InGaSnO5 (space group P2/m)
functional: r2SCAN
volume per atom: 12.8 Å^3/atom

TiO2(B) (space group C2/m), partner: Cu(001)
functional: r2SCAN+rVV10
DFT (r2SCAN+rVV10) work of adhesion to the copper (001) surface: 0.72 J/m²
r2SCAN+rVV10 wetting ratio with Cu(001): 0.18
Cu(001) interface energy σ_int from r2SCAN+rVV10: 2.11 J/m²

NbVMn4 (space group F-43m)
functional: r2SCAN
electric field gradient Vzz at Nb: -0.74 ×10²¹ V/m²
asymmetry parameter η of the Nb EFG tensor: 0.00
magnitude of e²qQ/h at the Nb site: 5.69 MHz
Nb NQR frequency ν_NQR (highest line): 0.949 MHz
electric field gradient Vzz at V: 0.71 ×10²¹ V/m²
asymmetry parameter η of the V EFG tensor: 0.00

trigonal Hg3S2Te2Zn (space group P3m1, no. 156), at the lattice parameters of Cd3ZnS2Te2
functional: PBEsol
C44: 9.79 GPa
Voigt-Reuss-Hill Poisson ratio ν_VRH: 0.392
speed of sound (longitudinal, polycrystalline): 3.182 km s⁻¹
vt (polycrystal): 1.343 km s⁻¹
θD^el: 149.6 K

triclinic F6LiW (space group P-1, no. 2)
functional: r2SCAN+U
density of states effective mass for electrons: 14 m0
conduction-band effective DOS at 300 K: 1.3e+21 per cm³
energy separation to the next conduction band of the same spin: 0.01 eV
separation between the spin-up and spin-down conduction band minima: 0.47 eV
effective mass of holes: 15 m0
mh* (DOS): 7.9 m0

orthorhombic CuHf2LaN4 (space group Cmcm, no. 63), Zr substituting for La (Zr_La), atomic chemical potentials pinned by the products of host decomposition
functional: r2SCAN with HSE06 band edges
remark: further charges may be stable
formation energy (charge +1, Fermi level at VBM): 1.07 eV
formation energy (charge 0, Fermi level at VBM): 2.08 eV

orthorhombic MgPb3Se2Te2 (space group Cmm2, no. 35)
functional: LDA
calculated E_gap: 0.60 eV

tetragonal Ge3RuY (space group I4mm, no. 107)
functional: r2SCAN
lowest ω_opt(Γ) (< 0 if imaginary): 91.62 cm-1